r2SCAN+rVV10 run on orthorhombic CuInSe4Sn in Imma finished: E_above_hull = 3 meV atom⁻¹, atomisation energy per atom = 3.50 eV/atom, volumetric mass density = 6.10 g/cm3, energy of formation including the spin-orbit interaction = -0.491 eV/atom; vs observed: CuInSe4Sn (tetragonal): density 5.58 g/cm³ (calculated from X-ray cell)
r2SCAN run on Tl3Mg2F7 in I4/mmm finished: E_above_hull = 0.0 meV atom⁻¹, atomisation energy per atom = 4.19 eV/atom, volumetric mass density = 7.24 g/cm3, energy of formation including the spin-orbit interaction = -2.827 eV/atom
r2SCAN+U run on triclinic Cr4Mn5O12 in P-1 finished: E_above_hull = 13 meV atom⁻¹, volumetric mass density = 4.90 g/cm3
r2SCAN+rVV10 run on cubic Cl6LiPuRb2 in Fm-3m finished: E_above_hull = 38 meV atom⁻¹, atomisation energy per atom = 3.85 eV/atom, volumetric mass density = 3.76 g/cm3, energy of formation including the spin-orbit interaction = -2.351 eV/atom
r2SCAN+U run on monoclinic Co2LaO5Ra in C2/m (remark: One compound that might be among its lowest competing phases, Ra8Co7O21 (structure by analogy, space group Fdd2, with 72 atoms in its primitive cell), went uncalculated, so the energy above the hull may be too low) finished: E_above_hull = 0.0 meV atom⁻¹
r2SCAN+rVV10 run on monoclinic C5H8CuO5 in P21/c finished: E_above_hull = 131 meV atom⁻¹, atomisation energy per atom = 4.63 eV/atom, volumetric mass density = 2.16 g/cm3
r2SCAN+U run on triclinic BaCo4InO7 in P1 finished: E_above_hull = 17 meV atom⁻¹, volumetric mass density = 5.84 g/cm3
r2SCAN+rVV10 run on monoclinic ErNa3Nd2Te6 in C2/m (remark: 4f levels left out) finished: E_above_hull = 3 meV atom⁻¹, volumetric mass density = 5.57 g/cm3, energy of formation including the spin-orbit interaction = -1.553 eV/atom
r2SCAN+rVV10 run on Cs3Ca2PaS6 in C2/m finished: E_above_hull = 0.0 meV atom⁻¹, atomisation energy per atom = 4.67 eV/atom, volumetric mass density = 4.25 g/cm3, energy of formation including the spin-orbit interaction = -2.006 eV/atom
r2SCAN run on tetragonal AlO4V in I-4 finished: E_above_hull = 40 meV atom⁻¹, atomisation energy per atom = 6.09 eV/atom, volumetric mass density = 1.93 g/cm3
r2SCAN run on RbSi3BO8 in C2 finished: E_above_hull = 1 meV atom⁻¹, atomisation energy per atom = 6.24 eV/atom, volumetric mass density = 3.06 g/cm3
r2SCAN+U run on monoclinic FeNiO8P2 in P21/m finished: E_above_hull = 81 meV atom⁻¹, volumetric mass density = 3.84 g/cm3
r2SCAN run on monoclinic HInLi2O8P2 in P21 finished: E_above_hull = 0.0 meV atom⁻¹, atomisation energy per atom = 4.95 eV/atom, volumetric mass density = 3.53 g/cm3
r2SCAN run on cubic GeLiNbOs in F-43m finished: E_above_hull = 0.0 meV atom⁻¹, atomisation energy per atom = 5.43 eV/atom, volumetric mass density = 10.53 g/cm3, energy of formation including the spin-orbit interaction = -0.415 eV/atom
r2SCAN+U+rVV10 run on orthorhombic CoCuO4Tl2 in Fddd (remark: One compound that might be among its lowest competing phases, Cu5Co19O32 (structure by analogy, space group R3m, with 56 atoms in its primitive cell), went uncalculated, so the energy above the hull may be too low) finished: E_above_hull = 203 meV atom⁻¹
r2SCAN+U+rVV10 run on rhombohedral Br8Ca3Mn in R-3m finished: E_above_hull = 11 meV atom⁻¹, volumetric mass density = 3.65 g/cm3